DFT results

DFT-PBEsol gives CoVSi (space group F-43m) a unit cell volume (12 atoms) of 154.1 Å³. PET-OMat-S (machine-learned potential) gives CaZrRhAl (space group F-43m) a unit cell volume of 297.6 Å³ and a number of formula units Z of 4. DFT-PBEsol predicts that MoWTaTi (space group Pm) has a unit cell volume of 64.09 Å³ and a number of formula units Z of 1. DFT (LDA) gives wurtzite BeO (space group P63mc) a volume of the unit cell of 27.11 Å³ and a number of formula units Z of 2. PBE+D3 predicts that TlKOSe (space group Pmm2) has a cell volume V of 112.1 Å³, a number of atoms in the cell of 4 and a volume per atom of 28.02 Å³. DFT-PBEsol gives CaCu5-type Cu5La a volume of the conventional unit cell (Z = 1) of 91.20 Å³. DFT (r2SCAN) gives ordered Ga1.5Al1.5P2N (space group P3m1) a unit cell volume (12 atoms) of 202.8 Å³. DFT-PBE predicts that MnSc5Si4 (space group C2/m) has a volume of the conventional unit cell of 724.4 Å³, a number of atoms in the cell of 40 and a volume per atom of 18.11 Å³. vdW-DF-cx gives AlB2-type YSi2 a volume of the unit cell (3 atoms) of 56.84 Å³. PET-OMAD-S (machine-learned potential) predicts that GaInS3 (space group R3c) has a unit cell volume (hexagonal axes) of 597.3 Å³, a number of atoms in the cell of 30 and a volume per atom of 19.91 Å³. DFT (r2SCAN) predicts that ZnPbK2As2 (space group P-6m2) has a cell volume of 189.1 Å³ and a number of formula units Z of 1. r2SCAN+D3(BJ) predicts that AsSb2P3 (space group Cm) has a unit cell volume (Z = 2) of 297.2 Å³. SevenNet-l3i5 (machine-learned potential) gives PdSeO4 (space group C2/c) a unit cell volume (24 atoms) of 406.9 Å³ and a volume per atom of 16.95 Å³. vdW-DF-cx predicts that ordered PdIn0.5Al0.5 (space group P4/mmm) has a unit cell volume of 63.94 Å³ and a number of atoms in the cell of 4. r2SCAN+U gives CoLiPO4 (space group Imma) a unit cell volume of 254.0 Å³, a number of formula units Z of 4 and a volume per atom of 9.070 Å³. DFT (r2SCAN) predicts that Rh2O3(II) has a unit cell volume (20 atoms) of 203.0 Å³. optPBE-vdW gives OsInO4 (space group P21/c) (remark: doubtful) a unit-cell volume of 147.3 Å³ and a number of atoms in the cell of 12. r2SCAN+rVV10 predicts that HgIn4Te2Se (space group P2/m) has a cell volume V (8 atoms) of 221.2 Å³. r2SCAN+D3(BJ) predicts that Lu2BrClI4 (space group Pm) has a unit cell volume (8 atoms) of 286.1 Å³ and a volume per atom of 35.76 Å³. DFT (r2SCAN) gives V2WCr (space group Fm-3m) a unit-cell volume of 218.7 Å³ and a number of formula units Z of 4. r2SCAN+rVV10 gives W5V3 (space group Im-3m) a unit cell volume of 235.6 Å³ and a number of formula units Z of 2. hybrid DFT (HSE06) gives ordered Rb0.5K0.5MgF3 (space group Fm-3m) a cell volume (40 atoms) of 529.6 Å³. PET-MAD-S 1.6 (machine-learned potential) gives GaSc4YN6 (space group Cmmm) a cell volume of 280.3 Å³ and a number of formula units Z of 2. DFT-PBEsol predicts that Pd2YMg (space group Fm-3m) has a unit cell volume (16 atoms) of 295.2 Å³ and a volume per atom of 18.45 Å³. DFT-PBE predicts that WSe2 (space group Pnma) has a cell volume (12 atoms) of 300.2 Å³. r2SCAN+rVV10 gives Ca2Na2N (space group R-3m) a cell volume V (hexagonal axes) of 427.7 Å³ and a number of formula units Z of 3. DFT (r2SCAN) predicts that CdC4N2H4Cl2 (space group C2/m) has a volume of the conventional unit cell of 343.0 Å³ and a number of atoms in the cell of 26. r2SCAN+U gives Mo5O12 (space group Ia-3d) a conventional cell volume of 2282 Å³, a number of formula units Z of 8 and a volume per atom of 16.78 Å³. DFT-PBEsol predicts that Zr2P2Te (space group Immm) has a cell volume V (10 atoms) of 239.8 Å³ and a volume per atom of 23.98 Å³. DFT-PBE gives GaAlN2 (space group Pmn21) a volume of the unit cell (8 atoms) of 89.52 Å³. DFT-PBE gives VNbTi2Si8 (space group C222) a conventional cell volume of 336.0 Å³ and a number of atoms in the cell of 24. DFT-PBE gives rutile SnO2 (space group P42/mnm) a unit cell volume of 75.71 Å³ and a number of formula units Z of 2.